Within HSE06, rhombohedral TlSrTeBr in R3m is found to have a computed minimum direct energy gap of 2.71 eV, a computed E_gap with SO coupling of 2.42 eV and a computed direct gap Eg,dir with spin-orbit coupling included of 2.45 eV.
orthorhombic Li2Mg3H8 (lithium magnesium hydride) in Cmce was studied in r2SCAN, where its computed minimum direct energy gap equals 3.72 eV.
Within GW (G0W0 from r²SCAN), monoclinic CdZn2Se3 (cadmium zinc selenide) in Cc is found to have a computed minimum direct energy gap of 2.30 eV, a Z(VBM) of 0.78, a Z_CBM of 0.81, a computed E_gap with SO coupling of 2.18 eV and a computed direct gap Eg,dir with spin-orbit coupling included of 2.18 eV.
trigonal Sc3SeBr7 in P3m1 was studied in HSE06, where its computed minimum direct energy gap equals 3.46 eV, its computed E_gap with SO coupling equals 3.31 eV and its computed direct gap Eg,dir with spin-orbit coupling included equals 3.32 eV.
Within HSE06, Sb5O7I in P-62c is found to have a computed minimum direct energy gap of 3.56 eV, a computed E_gap with SO coupling of 3.30 eV and a computed direct gap Eg,dir with spin-orbit coupling included of 3.37 eV. In the lab, Sb5O7I (2MC, P21/c) shows an optical gap of 3.3 eV (single crystal, 298 K, optical absorption edge).
monoclinic CaBe(CO3)2 in C2 was studied in HSEsol, where its computed minimum direct energy gap equals 7.38 eV, its theoretical density equals 2.13 g/cm³ and its ΔE vs. competing phases equals 21 meV per atom.
Within HSE06, trigonal CsCaInBr6 (cesium calcium indium bromide) in P312 is found to have a computed minimum direct energy gap of 4.13 eV, a computed E_gap with SO coupling of 3.96 eV and a computed direct gap Eg,dir with spin-orbit coupling included of 3.96 eV.
Within HSE06, tetragonal Zn3Al2GeSe8 in P-4 is found to have a computed minimum direct energy gap of 2.19 eV and a computed E_gap with SO coupling of 2.01 eV.